{"formula": "CaAl2O4", "sg": "Pna21", "xc": "r2SCAN meta-GGA", "volume of the unit cell (Z = 8) [Å³]": 686.6}
{"formula": "LaSiC6", "sg": "#191", "xc": "r2SCAN+D4", "volume of the unit cell (Z = 2) [Å³]": 195.0, "volume per atom [Å³]": 12.19}
{"formula": "SbAsSe3", "sg": "#62", "xc": "r2SCAN+rVV10", "volume of the unit cell [Å³]": 516.4, "number of formula units Z": 4}
{"formula": "SrW2P2", "sg": "#139", "xc": "GGA-PBE", "volume of the unit cell (Z = 2) [Å³]": 199.8}
{"formula": "Ge2Si", "sg": "#156", "xc": "Tersoff (force field)", "volume of the unit cell [Å³]": 130.3, "number of formula units Z": 2}
{"formula": "tetragonal Ta", "sg": "#136", "xc": "r2SCAN meta-GGA", "volume of the unit cell [Å³]": 552.9, "number of atoms in the cell": 30, "volume per atom [Å³]": 18.43}
{"formula": "Ga3TiN4", "sg": "Pm-3m", "xc": "r2SCAN meta-GGA", "volume of the unit cell [Å³]": 77.20, "number of formula units Z": 1}
{"formula": "Tb2Ni2Al", "sg": "#71", "xc": "r2SCAN meta-GGA", "volume of the unit cell [Å³]": 186.0, "number of atoms in the cell": 10}